Computed values

## BaMg₂Bi₂(10-11) (P-3m1) on top of Ca₃PN(100) (Pm-3m)
r2SCAN+rVV10 with HSE06 band edges results
conduction offset (film less substrate): -0.75 eV

## tin(II) oxide carbodiimide (Sn₂O(CN₂)) (space group No. 56), valence-band holes
r2SCAN + SOC results
Seebeck coefficient at 600 K (doping 1e+18 per cm³): 532 μV/K
Seebeck coefficient at 600 K (doping 1e+19 per cm³): 336 μV/K
Seebeck coefficient at 600 K (doping 1e+20 per cm³): 156 μV/K
Seebeck coefficient at 600 K (doping 1e+21 per cm³): 47 μV/K